First-principles data

compound  symmetry  theory  result
cubic GeBr4  P-43m, No. 215  DFT (LDA)  conventional cell volume (Z = 1) 157.7 Å³; volume per atom 31.53 Å³
Ta3Rh5  Cmmm  PET-OMat-S (machine-learned potential)  unit cell volume 247.7 Å³; number of atoms in the cell 16
SrFe2As2  I4/mmm  r²SCAN+D4  volume of the conventional unit cell (10 atoms) 197.2 Å³; volume per atom 19.72 Å³
tetragonal Zn2CoSc3  P4/mmm, No. 123  DFT (LDA)  unit cell volume 95.77 Å³; number of atoms in the cell 6
orthorhombic GeBi2SeTe3  Imm2, No. 44  DFT-PBE  cell volume V 485.6 Å³; number of formula units Z 2; volume per atom 34.69 Å³
tetragonal GaP  P42/mnm, No. 136  DFT-r2SCAN  unit cell volume (8 atoms) 170.9 Å³; volume per atom 21.36 Å³
cubic Mo2NbNi  Fm-3m, No. 225  DFT-r2SCAN  cell volume (16 atoms) 239.3 Å³
orthorhombic RuLa2B10  Pbam, No. 55  DFT-r2SCAN  unit cell volume (Z = 2) 283.7 Å³
monoclinic PdTe5  P2/m, No. 10  PET-OMAD-S (machine-learned potential)  conventional cell volume 164.9 Å³; number of atoms in the cell 6
NaLiThN2  P-3m1  HSE06+D3  volume of the conventional unit cell (10 atoms) 136.2 Å³
rhombohedral SbAs  R3m, No. 160  PW91  volume of the conventional unit cell (hexagonal axes, 6 atoms) 163.1 Å³
monoclinic Cd2MgAsClI2  Pm, No. 6  DFT-HSE06  cell volume 247.5 Å³; number of formula units Z 1; volume per atom 35.35 Å³
GaAlNAs  P3m1  DFT-PBEsol  conventional cell volume (Z = 1) 65.93 Å³
La3Hf2ScGa6  Cmmm  HISS  cell volume 534.2 Å³; number of formula units Z 2; volume per atom 22.26 Å³
cubic PdLa3Ba  Pm-3m, No. 221  PET-OMAD-S (machine-learned potential)  unit cell volume 194.5 Å³; number of formula units Z 1
InSeO3F  P-1  SevenNet-l3i5+D3(BJ) (machine-learned potential)  cell volume 174.6 Å³; number of atoms in the cell 12
monoclinic MgCa4SrS6  C2/m, No. 12  DFT-HSE06  volume of the unit cell 550.9 Å³; number of atoms in the cell 24; volume per atom 22.96 Å³
monoclinic NiLaBaSbO6  Cm, No. 8  DFT-PBEsol  volume of the conventional unit cell (20 atoms) 257.0 Å³; volume per atom 12.85 Å³
trigonal Al2BN2As  P3m1, No. 156  MACE-MPA-0 (machine-learned potential)  volume of the conventional unit cell 150.6 Å³; number of atoms in the cell 12
hexagonal Zn5Sr  P6/mmm, No. 191  AM05  unit cell volume (6 atoms) 107.1 Å³
hexagonal CuCNS  P63mc, No. 186  SevenNet-0 (machine-learned potential)  cell volume (8 atoms) 139.9 Å³; volume per atom 17.49 Å³
hexagonal PbPt  P6/mmm, No. 191  DFT-r2SCAN  unit cell volume (6 atoms) 141.3 Å³; volume per atom 23.55 Å³
tetragonal Pd2ZrIn  P4/mmm, No. 123  DFT-PBEsol  unit cell volume (Z = 1) 71.83 Å³
rock-salt VH  Fm-3m  DFT-PBE  unit cell volume 61.70 Å³; number of formula units Z 4